Compound & Space group & Theory & Isochoric heat capacity (50 K) [J/(mol K)] & Isochoric heat capacity (100 K) [J/(mol K)] & Isochoric heat capacity (200 K) [J/(mol K)] & Isochoric heat capacity (298 K) [J/(mol K)] & Isochoric heat capacity (600 K) [J/(mol K)] & Isochoric heat capacity (1000 K) [J/(mol K)] & experiment \\
\hline
YSbSe$_3$ & No. 11 & r2SCAN+rVV10 & 51.0 & 93.5 & 115.5 & 120.5 & 123.5 & 124.5 & - \\
Na$_2$S$_4$O$_6$·2H$_2$O & No. 5 & DFT-r2SCAN & 76 & 151 & 241 & 292 & 364 & 398 & - \\
Ca$_2$P$_2$S$_6$ & No. 14 & DFT-r2SCAN & 52 & 121 & 186 & 213 & 239 & 245 & - \\
C-type Tb$_2$O$_3$ & - & DFT-r2SCAN & 18.5 & 45.5 & 84.0 & 102.0 & 118.0 & 122.5 & heat capacity = 115.9 J/(mol K) (298 K) \\
Ba$_3$YScS$_6$ & No. 167 & r2SCAN+rVV10 & 79 & 168 & 236 & 256 & 270 & 273 & - \\
NaGaGe2O6 & C2/c & DFT-r2SCAN & 25 & 77 & 147 & 184 & 227 & 241 & - \\
MgZn$_2$Se$_3$ & No. 9 & DFT-r2SCAN & 47.4 & 94.8 & 130.8 & 140.4 & 147.0 & 148.8 & - \\
Ba4TiSb4 & P42/nmc & r2SCAN+rVV10 & 131.4 & 186.3 & 212.4 & 218.7 & 223.2 & 224.1 & - \\
Pb$_2$Sb$_2$O$_7$ & No. 46 & DFT-r2SCAN & 53 & 107 & 180 & 219 & 257 & 267 & Pb2Sb2O7 (phase not stated): heat capacity = 215 J/(mol K) (298.15 K) \\
CaV$_4$O$_{10}$ & No. 25 & r2SCAN+U & 38 & 106 & 213 & 270 & 338 & 360 & - \\
KSrAsO$_4$·8H$_2$O & No. 109 & DFT-r2SCAN & 78 & 186 & 313 & 400 & 533 & 614 & - \\
half-Heusler HfPdSn & - & DFT-r2SCAN & 25.2 & 53.1 & 68.4 & 71.7 & 74.1 & 74.7 & - \\
KSi & No. 218 & DFT-r2SCAN & 19.2 & 32.8 & 42.8 & 46.2 & 48.8 & 49.6 & - \\
AgCuZnSnTe4 & I-4 & r2SCAN+rVV10 & 94.4 & 155.2 & 186.4 & 193.6 & 198.4 & 199.2 & - \\
Ba$_3$Mo$_2$O$_8$ & No. 5 & r2SCAN+U & 88 & 164 & 233 & 265 & 304 & 317 & - \\
NH$_4$LiBeF$_4$ & No. 33 & DFT-r2SCAN & 30 & 70 & 124 & 154 & 199 & 228 & - \\
antiperovskite Tb$_3$InN & - & DFT-r2SCAN & 50.0 & 84.5 & 107.5 & 116.0 & 122.5 & 124.0 & - \\
ordered Ba$_{0.5}$Sr$_{0.5}$Te$_{0.5}$Se$_{0.5}$ & No. 160 & r2SCAN+rVV10 & 27.0 & 42.0 & 47.6 & 48.8 & 49.6 & 49.8 & - \\
ordered CsBr$_{0.8}$Cl$_{0.2}$ & No. 71 & r2SCAN+rVV10 & 36.8 & 46.0 & 48.8 & 49.4 & 49.8 & 49.8 & - \\
Mn3PSe8 & R-3m & r2SCAN+rVV10 & 77 & 181 & 258 & 280 & 294 & 298 & - \\
BaV(SO$_4$)$_2$ & No. 148 & r2SCAN+U & 41 & 96 & 158 & 197 & 258 & 282 & - \\
ZnInRhO$_4$ & No. 74 & DFT-r2SCAN & 18.9 & 51.8 & 105.0 & 134.4 & 162.4 & 170.1 & - \\
CrW$_2$Se$_2$S$_4$ & No. 160 & r2SCAN+rVV10 & 36.0 & 94.5 & 167.4 & 195.3 & 216.9 & 221.4 & - \\
CuGaTeS & No. 9 & DFT-r2SCAN & 32.4 & 62.8 & 86.4 & 93.2 & 98.0 & 99.2 & - \\